Li2Pt (P6/mmm) by DFT (r2SCAN) -> volume of the unit cell (Z = 1) 39.96 Å³
PtIr3B (P-3m1, #164) by DFT (r2SCAN) -> unit-cell volume 129.9 Å³, number of formula units Z 2, volume per atom 12.99 Å³
1T-titanium diselenide (P-3m1, #164) by DFT (LDA) -> unit cell volume 60.29 Å³, number of formula units Z 1
Zn2CdO3 (P3m1, #156) by ωB97X -> volume of the conventional unit cell (6 atoms) 81.40 Å³, volume per atom 13.57 Å³
Nd3PbSb4Se4S8 (P1, #1) by r²SCAN+rVV10 -> unit cell volume 499.6 Å³, number of formula units Z 1, volume per atom 24.98 Å³
PbGe3SSe3 (Cm, #8) by DFT-PBEsol -> cell volume (Z = 2) 366.6 Å³
SnPbSe2Te (R3m, #160) by rev-vdW-DF2 -> volume of the conventional unit cell (hexagonal axes) 437.0 Å³, number of formula units Z 3
NbTi5C5 (Cm, #8) by DFT (r2SCAN) -> unit-cell volume 248.8 Å³, number of formula units Z 2
HfCaSb (P4/nmm, #129) by AM05+SOC -> unit cell volume (6 atoms) 152.9 Å³
Zn2Cu3 (R-3m, #166) by DFT-PBE -> cell volume (hexagonal axes) 195.3 Å³, number of formula units Z 3
NaS2 (sodium tetrasulfide) (I-42d, #122) by DFT (r2SCAN) -> volume of the conventional unit cell 1085 Å³, number of atoms in the cell 48, volume per atom 22.60 Å³
SnPd2Li (Fm-3m, #225) by DFT (r2SCAN) -> unit cell volume (Z = 4) 249.8 Å³
BiGaSe4 (Cmmm, #65) by DFT (r2SCAN) -> volume of the unit cell (12 atoms) 327.0 Å³, volume per atom 27.25 Å³
MnP4 (manganese tetraphosphide) (C2/c, #15) by DFT (r2SCAN) -> volume of the unit cell (20 atoms) 298.8 Å³, volume per atom 14.94 Å³
PrMgSn (Pnma) by DFT (r2SCAN) -> cell volume V (12 atoms) 329.3 Å³
SnWO5 (Pmc21) by r²SCAN+SOC -> conventional cell volume (14 atoms) 220.7 Å³